Simulation summary

Crystal, Space group, Functional, Result
C16H11NO3, "P-1, No. 2", r²SCAN+rVV10, conventional cell volume 593.3 Å³; number of formula units Z 2
TiCu2Al5, "I4/mmm, No. 139", vdW-DF-cx, unit-cell volume 229.4 Å³; number of formula units Z 2